Calculated properties

Task: estimate the r²SCAN result for BaSb2B4O12 (C2/c) (at 600 K).
Answer: size of cubic forces relative to harmonic forces in per cent for classical thermal motion 18, percent 4-phonon contribution to τ⁻¹ of heat-carrying phonons 23 and 100 × κC/(κP + κC) 35

Q: What does r²SCAN+rVV10 give for orthorhombic GeS2 (Fdd2) (at 300 K)?
A: The size of cubic forces relative to harmonic forces in per cent for classical thermal motion is 16, the percent 4-phonon contribution to τ⁻¹ of heat-carrying phonons is 34 and the 100 × κC/(κP + κC) is 19.